C4H9Li2MoNO9 [C2/m, #12] by r²SCAN+U+rVV10 -> cell volume (Z = 4) 921.4 Å³
Sr2PdLiAs2 [P-6m2, #187] by DFT-r2SCAN -> cell volume (Z = 1) 141.7 Å³
Rh2CoSn [I4/mmm, #139] by DFT-r2SCAN -> cell volume 117.6 Å³, number of formula units Z 2
K2Zn2Te3 [Amm2, #38] by DFT-r2SCAN -> cell volume 542.1 Å³, number of formula units Z 2
CsOsRhP2 [I-4m2] by DFT-r2SCAN -> cell volume 227.3 Å³, number of atoms in the cell 10
Pb2BiVO6 [Cmc21] by DFT-r2SCAN -> cell volume 658.8 Å³, number of formula units Z 4
YCrTaO6 [P-31c] by r²SCAN+U -> cell volume 218.7 Å³, number of atoms in the cell 18
GeTe3 [P4/mmm, #123] by MS-PBEl -> cell volume (4 atoms) 117.4 Å³
KBiHgBr6 [P312, #149] by r²SCAN+rVV10 -> cell volume (Z = 1) 318.0 Å³
fcc Ni by DFT-PBE -> cell volume (4 atoms) 43.57 Å³
Ag3Au3Al2 [Pmmm, #47] by DFT-r2SCAN -> cell volume 134.2 Å³, number of atoms in the cell 8
Ba4SrCaO6 [C2/m] by MACE-MPA-0 (machine-learned potential) -> cell volume 475.1 Å³, number of atoms in the cell 24
AgZn5AlSn [R3m, #160] by PET-OMat-S (machine-learned potential) -> cell volume (hexagonal axes) 437.8 Å³, number of atoms in the cell 24
In2GeSiO7 [Cm, #8] by PET-OMAD-S (machine-learned potential) -> cell volume 274.5 Å³, number of atoms in the cell 22
AgCuAl2Se4 [I-42m, #121] by DFT-r2SCAN -> cell volume (16 atoms) 368.5 Å³
TaReS3Te [P3m1, #156] by rev-vdW-DF2 -> cell volume 117.4 Å³, number of atoms in the cell 6
Sr3MoO6 [P1, #1] by DFT-r2SCAN -> cell volume 853.2 Å³, number of atoms in the cell 60, volume per atom 14.22 Å³
Hf3GeO8 [Pmm2, #25] by DFT-PBEsol -> cell volume (Z = 1) 128.5 Å³
CsNaRhCl6 [P312, #149] by r²SCAN+rVV10 -> cell volume 288.4 Å³, number of formula units Z 1, volume per atom 32.05 Å³
Co2NiSi3 [P-3m1, #164] by PET-OMat-S (machine-learned potential) -> cell volume 65.16 Å³, number of formula units Z 1
GdSc3Cu16Ga4 [P-43m, #215] by DFT-PBEsol -> cell volume 329.0 Å³, number of atoms in the cell 24
Zn2BC2 [I4/mmm, #139] by optB88-vdW -> cell volume (10 atoms) 109.4 Å³
AgPb [Pm-3m] by vdW-DF-C09 -> cell volume (Z = 1) 46.25 Å³
ordered Nb0.25Ta0.75Si [Pmmm, #47] by PET-OMat-S (machine-learned potential) -> cell volume (8 atoms) 128.3 Å³